Computed values

Compound & Symmetry & Method & Elastic stiffness constant C$_{46}$ [GPa] \\
\hline
C$_{8}$H$_{10}$BrN$_{3}$O$_{2}$ & Cc, monoclinic & r2SCAN+rVV10 & 0.4 \\